a-Si₀.₆₁Al₀.₃₉O₁.₂₄₇N₀.₃₇₂
functional: r2SCAN
remark: a learned potential made the glass
computed E_gap (incl. tail states): 3.769 eV

orthorhombic GaInTiZn in Pmmm
functional: r2SCAN
size of the Zn NMR quadrupolar coupling CQ: 12.6 MHz
highest-frequency Zn NQR line: 3.73 MHz
Vzz(In): 11.7 ×10²¹ V/m²
In-site field-gradient asymmetry parameter: 0.40
size of the In NMR quadrupolar coupling CQ: 218 MHz
highest-frequency In NQR line: 35.9 MHz

rhombohedral B₂CNb₂ in R-3m
functional: r2SCAN
density ρ: 7.27 g/cm3
formation energy ΔEcp relative to the most competing phases: 23 meV/atom
energy of cohesion: 7.28 eV atom⁻¹
total density of states (TDOS) at EF: 0.41 per eV per atom

Al(001) contact on Si(001) with interfacial Si replaced by In, 1.69 × 10¹⁴ atoms per square centimeter
functional: r2SCAN
remark: another sort of site lies lower; the contact is strongly strained; a lone dopant may differ; an idealized interface; this method failed its lab check
energy with respect to the main interfacial site when replacing Si in the silicon interior: 0.99 eV
relative energy ΔE (Si site, Si atomic layer 6, main interface site = 0): 0.98 eV
energy change on moving the impurity from the main interface site to a substitutional site in the third atomic layer of Si: 0.70 eV
ΔE (substituting for Si in Si atomic layer 2, relative to the main interface site): 0.59 eV
energy difference ΔE for Si-site substitution in the first Si atomic layer, measured from the main interface site: 0.00 eV
energy difference ΔE for Al-site substitution in the first Al atomic layer, measured from the main interface site: -0.37 eV

Ba2In3Ge in Pmm2
functional: r2SCAN
plasma frequency: 2.54 eV
vF,rms: 4.58 ×10⁵ m/s
ρλ: 36.0 ×10⁻¹⁶ Ω m²
minimum unscreened plasma frequency: 2.30 eV
maximum Drude plasma frequency: 2.75 eV
ρλ along the most favorable axis: 32.6 ×10⁻¹⁶ Ω m²

beta-VO(SO4) in Pnma
functional: the spin-polarised Bethe-Salpeter equation (on G0W0's levels from HSE06)
lowest ligand-field (d→d) transition energy in the Bethe-Salpeter approach: 1.22 eV

triclinic C₉H₃BrOS₂ in P-1
functional: r²SCAN+rVV10
E_form: 0.1 eV atom⁻¹

GaSb(110)/CuGaTe₂(110) interface
functional: r²SCAN+rVV10 with HSE06 band edges
remark: this method missed its lab check
CBO (GaSb relative to CuGaTe₂): -0.17 eV

SrO(100)/SiO₂(001) [P4₁2₁2] junction
functional: r²SCAN+rVV10
shortest distance across the interface: 1.69 Å
interfacial dipole energy: -4.65 eV

TlTa3O6(SeO3)2 in P-3m1
functional: r2SCAN
energy above the convex hull: 0.0 meV/atom
energy of cohesion: 5.80 eV atom⁻¹
density ρ: 6.71 g/cm3
DFT+SOC formation energy: -2.164 eV atom⁻¹

tetragonal Ga₇N₅P₂ in I-4m2, [001] axis strained uniaxially by -2%
functional: r2SCAN
mean strain normal to the load axis: 0.692 %

monoclinic Ba₃O₆Sr₂Zn in C2
functional: r2SCAN
average electron effective mass: 0.37 m₀

orthorhombic BiFO in Pbcm
functional: r2SCAN
energy above the convex hull: 0.0 meV/atom
energy of cohesion: 3.95 eV atom⁻¹
density ρ: 9.16 g/cm3
DFT+SOC formation energy: -1.781 eV atom⁻¹
experiment: BiFO (zavaritskite, P4/nmm): density 9 g/cm³ (measured specific gravity)

Ac2CuO4 in P4/nmm
functional: r²SCAN+U
magnetization M: 0.0 μ_B/atom

orthorhombic FLa₃N₄Si in Pnma
functional: r2SCAN
εs: 30

tetragonal AgCu₂ in I4/mmm
functional: rMS-RPBEl
DOS near EF (about ±0.2 eV): 0.289 states/eV per atom
Fermi-surface average of vF: 10.25 10⁵ m/s